{"formula": "LiCe2N3", "sg": "Immm", "xc": "r²SCAN", "d_NN(Li–N) [Å]": 2.23, "d_NN(Ce–N) [Å]": 2.30}
{"formula": "VSbO4", "sg": "I4_1md", "xc": "r²SCAN+U and HSE06", "static dielectric constant κ": 12.1}